DFT results

Q: What does DFT (PBE) give for Ni2GeSi (Pmm2)?
A: The cell volume V (4 atoms) is 50.26 Å³ and the volume per atom is 12.56 Å³.

Q: What does r2SCAN meta-GGA give for MgGaAlSeS2Te (P1)?
A: The cell volume V is 178.6 Å³ and the number of formula units Z is 1.

Task: estimate the DFT (PBEsol) result for La3CuO6 (P2/m).
Answer: cell volume V 144.8 Å³ and number of atoms in the cell 10

Q: What does PET-OMat-S (machine-learned potential) give for AgScS2 (R3m)?
A: The cell volume V (hexagonal axes) is 253.5 Å³ and the number of atoms in the cell is 12.

Task: estimate the BLYP result for MnNi (P4/mmm).
Answer: cell volume V (2 atoms) 24.48 Å³

Q: What does PET-OMat-S (machine-learned potential) give for CuPt-ordered Ga2PAs?
A: The cell volume V (hexagonal axes) is 267.6 Å³, the number of atoms in the cell is 12 and the volume per atom is 22.30 Å³.

Q: What does DFT (PBEsol) give for Sr2PbSnO6 (Fm-3m)?
A: The cell volume V (Z = 4) is 568.0 Å³.

Q: What does r2SCAN meta-GGA give for GdZnSbO (P4/nmm)?
A: The cell volume V (Z = 2) is 159.0 Å³ and the volume per atom is 19.87 Å³.

Task: estimate the r2SCAN meta-GGA result for YRhGe2 (Immm).
Answer: cell volume V (Z = 8) 601.9 Å³ and volume per atom 18.81 Å³

Q: What does r2SCAN meta-GGA give for Y3PtN (Cmcm)?
A: The cell volume V is 415.2 Å³ and the number of atoms in the cell is 20.

Q: What does MACE-MPA-0 (machine-learned potential) give for Zn2SSe (I-42d)?
A: The cell volume V is 350.8 Å³ and the number of formula units Z is 4.

Q: What does optB86b-vdW give for BiGeTe3 (P-31m)?
A: The cell volume V (10 atoms) is 337.2 Å³.

Q: What does r2SCAN meta-GGA give for Sc5SeS4 (R-3m)?
A: The cell volume V (hexagonal axes, 30 atoms) is 545.7 Å³ and the volume per atom is 18.19 Å³.

Q: What does PET-OMat-S (machine-learned potential) give for AgPd7Al8 (Cm)?
A: The cell volume V (Z = 2) is 507.9 Å³.

Task: estimate the r2SCAN meta-GGA result for Mg2Sc4Zr3N9 (Immm).
Answer: cell volume V (36 atoms) 412.2 Å³

Q: What does HISS give for caesium hexafluoroosmate(V) (CsOsF6) (R-3m)?
A: The cell volume V (hexagonal axes) is 469.1 Å³, the number of atoms in the cell is 24 and the volume per atom is 19.54 Å³.

Q: What does r2SCAN meta-GGA give for CaZn2N2 (P-3m1)?
A: The cell volume V is 61.25 Å³ and the number of atoms in the cell is 5.

Q: What does r2SCAN meta-GGA give for Na2C3O7 (C2)?
A: The cell volume V is 284.2 Å³ and the number of atoms in the cell is 24.

Task: estimate the DFT (PBEsol) result for GeTi2O6 (C222).
Answer: cell volume V (18 atoms) 340.2 Å³

Task: estimate the EAM (force field) result for FeCo7 (P4/mmm).
Answer: cell volume V (Z = 1) 89.67 Å³

Task: estimate the r2SCAN meta-GGA result for Ho3Ge2Si3 (P-62c).
Answer: cell volume V 319.7 Å³ and number of atoms in the cell 16

Task: estimate the DFT (PBEsol) result for A15 V3Pd (Pm-3n).
Answer: cell volume V 107.2 Å³ and number of atoms in the cell 8

Q: What does r2SCAN meta-GGA give for Ti5Rh6Cu (Immm)?
A: The cell volume V (Z = 2) is 345.4 Å³.

Q: What does r²SCAN+U give for CmTi2O6 (C2/m)?
A: The cell volume V (18 atoms) is 224.5 Å³.

Task: estimate the DFT (PBEsol) result for Cd2BeSiO4 (I-42m).
Answer: cell volume V (Z = 2) 188.2 Å³

Q: What does r²SCAN+rVV10 give for silicon monotelluride (SiTe) (Cmc21)?
A: The cell volume V (8 atoms) is 229.4 Å³.

Task: estimate the PET-OMAD-S (machine-learned potential) result for InAl4P5 (I-4).
Answer: cell volume V (20 atoms) 426.4 Å³ and volume per atom 21.32 Å³

Q: What does r²SCANh give for PbZn16Ti7O32 (C2/m)?
A: The cell volume V (112 atoms) is 1220 Å³.

Q: What does DFT (PBE) give for K3Cl2Br (P-3m1)?
A: The cell volume V is 177.4 Å³ and the number of atoms in the cell is 6.

Q: What does DFT (PBEsol) give for B20 manganese silicide?
A: The cell volume V is 89.33 Å³ and the number of atoms in the cell is 8.

Task: estimate the r²SCAN+rVV10 result for NaTlAu2Te2 (P-3m1).
Answer: cell volume V 164.8 Å³ and number of atoms in the cell 6

Task: estimate the PET-MAD-S 1.6 (machine-learned potential) result for Cd2Al3InSe8 (C2).
Answer: cell volume V 747.5 Å³, number of atoms in the cell 28 and volume per atom 26.70 Å³